r2SCAN predicts that Ti3Al2 in R-3m has a net spin moment of 0.30 μB per atom.

r2SCAN+U predicts that CrTiVO6 in P4_2nm has a net spin moment of 0.33 μB per atom.

r2SCAN+U gives BiNiUO6 in P-3 a net spin moment of 0.00 μB per atom.

PBEsol predicts that Mn2Mo3Pt2Ni3 in P4/mmm (-1% equibiaxial strain in (110)) (remark: doubtful: a reported test of magnetic order or of stability may not show what is said of it) has a net spin moment of 0.75 μB per atom.